Computed values

Task: estimate the r2SCAN result for ZrCu5 on AlN(0001).
Answer: interface energy per unit area 1.73 J m⁻²

Q: What does r2SCAN give for the Y3Si5/Si(110) metal-semiconductor junction, with segregated Ti?
A: The interface energy per unit area is 0.59 J m⁻².

Q: What does r2SCAN give for the NbIr/AlGaSb2(001) metal-semiconductor junction?
A: The interface energy per unit area is 0.36 J m⁻².

Task: estimate the r2SCAN result for Ru2Si on Ga2AsP(001).
Answer: interface energy per unit area 0.967 J m⁻²

Task: estimate the r2SCAN result for the YGa2/BeTe(001) metal-semiconductor junction.
Answer: interface energy per unit area -0.01 J m⁻²

Q: What does r2SCAN give for PdIn on Ga2AsP(001)?
A: The interface energy per unit area is 0.87 J m⁻².

Q: What does r2SCAN give for the TiN/AlGaAs2(001) metal-semiconductor junction?
A: The interface energy per unit area is 1.62 J m⁻².

Task: estimate the r2SCAN result for the YNi/4H-SiC(0001) metal-semiconductor junction.
Answer: interface energy per unit area 1.07 J m⁻²

Q: What does r2SCAN give for Sr5Ge3 on Si(110)?
A: The interface energy per unit area is 0.67 J m⁻².

Q: What does r2SCAN give for the Rh2Si/Ge(001) metal-semiconductor junction?
A: The interface energy per unit area is 0.73 J m⁻².

Task: estimate the r2SCAN result for MoSi2 on ZnTe(001).
Answer: interface energy per unit area 2.36 J m⁻²

Q: What does r2SCAN give for the Pt2Si/GaAs(001) metal-semiconductor junction?
A: The interface energy per unit area is 0.60 J m⁻².

Task: estimate the r2SCAN result for the MgPd/AlN(10-10) metal-semiconductor junction.
Answer: interface energy per unit area 2.05 J m⁻²

Q: What does r2SCAN give for Nb on ZnS(001)?
A: The interface energy per unit area is -0.59 J m⁻².

Task: estimate the r2SCAN result for ZrAl3 on InP(001).
Answer: interface energy per unit area 0.64 J m⁻²

Q: What does r2SCAN give for the TiB2/InAs(110) metal-semiconductor junction?
A: The interface energy per unit area is 2.06 J m⁻².